compound & space group & system & method & CBM effective mass [m₀] & lab value \\
\hline
cubic perovskite potassium tantalum oxide & - & -3.6% (001) biaxial strain & RPBE & 0.39 & KTaO3 (Pm-3m): electron mass 0.5 m_e (density-of-states, degenerate n-type, Schottky barrier tunnelling) \\
ilmenite-type magnesium metagermanate & R-3 & under 4 GPa & DFT (LDA) & 0.36 & - \\